Ca2 Co1 O6 Ti1 in P2$_1$/c | r²SCAN+U | mean force-constant self-term for Ca 121 N/m | mean force-constant self-term for Co 474 N/m | mean force-constant self-term for Ti 267 N/m | mean force-constant self-term for O 187 N/m
Ag6 Br12 Sb1 in R$\bar{3}$ | r²SCAN+rVV10 | formation energy per atom -0.4 eV per atom